Calculated properties

Formula	Space group	Functional	Remark	Result
tetragonal In2AgLiSe4	I-4, tetragonal	PBE+D3	-	cell volume V 430.0 Å³; number of atoms in the cell 16
TiSiC2	P3m1	GGA-PBE	-	cell volume V 94.20 Å³; number of formula units Z 2; volume per atom 11.77 Å³
trigonal AlGa3P4	P3m1, trigonal	PET-OMAD-S (machine-learned potential)	-	cell volume V 161.6 Å³; number of formula units Z 1; volume per atom 20.21 Å³
ordered Hf0.5Zr0.5O2	Cmmm, orthorhombic	SCAN	-	cell volume V (12 atoms) 151.0 Å³
tetragonal Ba2Se3	I4_1md, tetragonal	r2SCAN+rVV10	-	cell volume V (Z = 4) 633.8 Å³
hexagonal Mn2Ba2Sb2O	P6_3/mmc, hexagonal	PET-OMat-S (machine-learned potential)	not the ground state	cell volume V 407.8 Å³; number of formula units Z 2
trigonal ordered GaP0.5As0.5	P3m1, trigonal	GFN1-xTB (tight binding)	-	cell volume V 185.8 Å³; number of atoms in the cell 8
orthorhombic CaBaSi4	Pnma, orthorhombic	LAK	-	cell volume V 637.0 Å³; number of formula units Z 4
HfCoZn	P-62m	r²SCAN	-	cell volume V (9 atoms) 134.9 Å³; volume per atom 14.99 Å³
rhombohedral InNaS2	R-3m, rhombohedral	r²SCAN	-	cell volume V (hexagonal axes) 250.8 Å³; number of formula units Z 3
rhombohedral Sn4CuAu2	R-3m, rhombohedral	r²SCAN	-	cell volume V (hexagonal axes) 476.7 Å³; number of formula units Z 3; volume per atom 22.70 Å³
tetragonal Sc2YLaO6	P4/mmm, tetragonal	GGA-PBE	-	cell volume V (Z = 1) 132.2 Å³; volume per atom 13.22 Å³